DFT results

Task: estimate the r²SCAN result for a-SiO2–CaO–MgO (55 mol% SiO2, 36 mol% CaO, 9 mol% MgO) (remark: a learned potential made the glass).
Answer: εs 7.930

Q: What does PBEsol give for tetragonal Zr2Si in I4/mcm, No. 140 (+2.4% strain along [110], no Poisson relaxation)?
A: The N(E) within ~0.2 eV of EF is 0.536 states/eV per atom, the strain energy is 7.186 meV/atom and the uniaxial stress (tension positive) is 5.438 GPa.

Q: What does r²SCAN+rVV10 give for orthorhombic Ba2ZnSb2 in Ibam, No. 72?
A: The rigidity modulus is 19.8 GPa, the E-modulus is 50.2 GPa, the Poisson's coefficient ν is 0.27, the density is 5.46 g/cm³, the bulk modulus is 36.5 GPa and the universal elastic anisotropy index is 0.64.

Task: estimate the r²SCAN+rVV10 result for trigonal Cs3Pb2CdCl9 in P-3m1, No. 164.
Answer: hole effective mass mh* in the (001) plane 0.86 m₀ and effective hole mass along the crystallographic c axis 0.54 m₀

Q: What does r²SCAN+U give for Li2AlCrO4 in P2/m?
A: The energy above hull (E_hull) is 7 meV/atom and the density is 3.88 g/cm³.

Task: estimate the r²SCAN+rVV10 result for triclinic C26H26Br2N4O2 in P-1, No. 2.
Answer: energy above hull (E_hull) 237 meV/atom, E_coh 4.90 eV per atom and density 1.68 g/cm³

Q: What does PBEsol give for trigonal RbTlZn2Bi2 in P-3m1, No. 164?
A: The V/N is 31.7 Å3/atom.

Task: estimate the optB88-vdW result for hexagonal LiBa2CuAs2 in P-6m2, No. 187.
Answer: theoretical minimum vertical band gap 0.502 eV